## orthorhombic Y2Pd4CuGa3 (C222), nickel replacing palladium (site 2 of 3), on 1 of 12 sublattice sites
HSE06 results
density of states within about 0.4 eV of the Fermi level: 0.408 states/eV per atom

## RhHg2 (P4/mmm), neutral Rh vacancy, 24-atom cell
r2SCAN+SOC results
density of states within about 0.4 eV of the Fermi level: 0.388 states/eV per atom

## Ta2Nb3Ru5 (P2/m)
PBEsol results
density of states within about 0.4 eV of the Fermi level: 0.615 states/eV per atom

## trigonal HfPt4Se10 (P-3m1), neutral platinum interstitial, 45-site supercell
HSE12 results
density of states within about 0.4 eV of the Fermi level: 0.064 states/eV per atom

## hexagonal YNi3AlB (P6/mmm), neutral carbon at an interstitial site, 36-site supercell
LDA results
density of states within about 0.4 eV of the Fermi level: 0.581 states/eV per atom

## monoclinic In2Al2SeS3 (Cm), 40% unlike-species pairs, Cm ordering
r2SCAN results
density of states within about 0.4 eV of the Fermi level: 0.066 states/eV per atom

## La2Rh4AlGe3 (P-4m2)
N12 results
density of states within about 0.4 eV of the Fermi level: 0.672 states/eV per atom

## Sn2Pt3S2Se8 (P3m1), Br substituting for S (next to 3 Pt), 1 in 6
HSE06+D3(BJ) results
remark: doubtful: a missing or small moment may come from starting with too little spin, or none
density of states within about 0.4 eV of the Fermi level: 0.179 states/eV per atom

## rhombohedral NbMoSe4 (R3m)
optB86b-vdW results
density of states within about 0.4 eV of the Fermi level: 0.399 states/eV per atom

## cubic LuNi6Se8 (Fm-3m), using the LuCu6Se8 cell parameters
BLYP results
density of states within about 0.4 eV of the Fermi level: 1.011 states/eV per atom

## LaFe4Al8 (I4/mmm), neutral Fe vacancy, 26-atom cell
HISS results
density of states within about 0.4 eV of the Fermi level: 0.267 states/eV per atom
spin polarisation near the Fermi level: -13.11 %
net spin moment of the cell: 16.89 μB
largest spin moment on one atom: 2.784 μB

## orthorhombic Pd3Pt3Cu2 (Immm)
PBEsol results
density of states within about 0.4 eV of the Fermi level: 1.229 states/eV per atom
shear modulus (Hill average): 67.22 GPa
Young's modulus (Hill average): 183.4 GPa
highest zone-centre vibration of the computed cell: 239.0 cm⁻¹
energy of mixing from Pt3Cu and Pd3Cu in the P4/mmm structure: -18.32 meV/atom
Poisson's ratio (Hill average): 0.364

## rhombohedral Ti2Cr2C3N (R-3m)
HSE06 results
density of states within about 0.4 eV of the Fermi level: 0.332 states/eV per atom

## cubic Ca4Ir (Pm-3m), neutral calcium vacancy (2-fold site), 40-site supercell
r2SCAN results
density of states within about 0.4 eV of the Fermi level: 0.599 states/eV per atom

## cubic La3Te4 (I-43d), -1% axial strain in the [110] direction
r2SCAN results
density of states within about 0.4 eV of the Fermi level: 0.778 states/eV per atom
energy relative to the unstrained cell: 0.643 meV/atom
uniaxial stress, positive in tension: -0.664 GPa

## tetragonal BaSr2Zn (I4/mmm)
BEEF-vdW results
density of states within about 0.4 eV of the Fermi level: 1.078 states/eV per atom
energy of mixing from Sr3Zn and Ba3Zn in the P4/mmm structure: -10.11 meV/atom